| Formula | Symmetry | Functional | Remark | Result |
|---|---|---|---|---|
| K2CuBr | Cmcm, No. 63 | r2SCAN | - | unit cell volume 561.3 Å³; number of atoms in the cell 16 |
| PbV2O6 | Cm, No. 8 | r2SCAN+rVV10 | - | cell volume (Z = 2) 228.6 Å³ |
| Cu11CoIn4S16 | P-4m2, No. 115 | r2SCAN+rVV10 | - | unit cell volume (32 atoms) 605.4 Å³ |
| Ge5S2Se2Te | Cm | MACE-MPA-0 (machine-learned potential) | doubtful: it relaxed to a cell whose proportions differ from the given one's by over 8% | unit cell volume 484.4 Å³; number of formula units Z 2 |
| LiMgPtGa | P-3m1, No. 164 | PBEsol | - | unit-cell volume (Z = 2) 130.8 Å³ |
| La4RhSb | C2/c | r2SCAN | - | unit cell volume 742.6 Å³; number of atoms in the cell 24; volume per atom 30.94 Å³ |
| KOs2O6 | Fd-3m, No. 227 | B3LYP | - | unit cell volume 1048 Å³; number of formula units Z 8 |
| LaIrNbO6 | P-31c, No. 163 | PBEsol | - | volume of the unit cell 246.1 Å³; number of formula units Z 2 |
| SrCaBiSbO6 | R3, No. 146 | r2SCAN | - | unit cell volume (hexagonal axes) 433.1 Å³; number of atoms in the cell 30; volume per atom 14.44 Å³ |
| AgPtAuO2 | C2/m, No. 12 | r2SCAN | - | unit cell volume (160 atoms) 2277 Å³ |
| AuGa | P-6m2, No. 187 | PET-OMat-S (machine-learned potential) | - | cell volume 39.86 Å³; number of formula units Z 1 |
| BaRe2O8 | C2/m, No. 12 | r2SCAN | - | unit-cell volume (22 atoms) 385.9 Å³ |
| Zr3TaAl2C2 | P-3m1, No. 164 | PET-MAD-S 1.6 (machine-learned potential) | - | volume of the conventional unit cell (Z = 2) 264.9 Å³ |
| AlBNP | Cm, No. 8 | PBEsol | - | conventional cell volume 189.3 Å³; number of formula units Z 4 |
| Zn2AsBr | I-42d, No. 122 | PBEsol | - | volume of the unit cell 390.0 Å³; number of formula units Z 4 |
| LiBeBr3 | P42/mnm | r2SCAN+rVV10 | - | cell volume V 515.0 Å³; number of atoms in the cell 20 |